Calculated properties

Al8SiO14 (Pmc21) by r2SCAN => Al 3p electron count per atom (filled states) 0.7, barycentre of the filled part of the Al 3p band referenced to the valence band edge Ev -4.11 eV, Si 3p electron count per atom (filled states) 0.9, barycentre of the filled part of the Si 3p band referenced to the valence band edge Ev -6.62 eV, O 2p electron count per atom (filled states) 5.2, barycentre of the filled part of the O 2p band referenced to the valence band edge Ev -3.30 eV
KLuS3Zn (Cmcm) by r2SCAN => K 3p electron count per atom (filled states) 6.0, barycentre of the filled part of the K 3p band referenced to the valence band edge Ev -13.07 eV, Lu 5d electron count per atom (filled states) 1.9, Lu 4f electron count per atom (filled states) 14, barycentre of the filled part of the Lu 4f band referenced to the valence band edge Ev -3.75 eV, Zn 3d electron count per atom (filled states) 10